Computed values

| Formula | Space group | System | Functional | Result |
|---|---|---|---|---|
| V₂MoSe₆ | P6̄m2, hexagonal | ε = +2% along [112̄0], all other strain components zero | PBEsol+DMFT | coefficient of the T-linear term in the electronic heat capacity 32.067 mJ/(mol K²) |
| La₆AgTe₈ | R3̄, rhombohedral | - | r²SCAN+rVV10 | E_above_hull 119 meV/atom; E_coh per atom 4.87 eV per atom; Fermi-level density of states 0.45 per eV per atom; bare electronic specific heat coefficient γ 15.8 mJ/(mol K²); calculated density 6.49 g/cc; formation energy with SOC -1.622 eV per atom |
| K6InTe4Cl | P63mc | - | r²SCAN+rVV10 | molar heat capacity at constant volume at 50 K 166 J/(mol K); molar heat capacity at constant volume at 100 K 250 J/(mol K); molar heat capacity at constant volume at 200 K 286 J/(mol K); molar heat capacity at constant volume at 298 K 293 J/(mol K); molar heat capacity at constant volume at 600 K 298 J/(mol K); molar heat capacity at constant volume at 1000 K 299 J/(mol K) |
| Ti₂V₃Mo₂ | C2/m, monoclinic | - | PBEsol+DMFT | coefficient of the T-linear term in the electronic heat capacity 31.304 mJ/(mol K²) |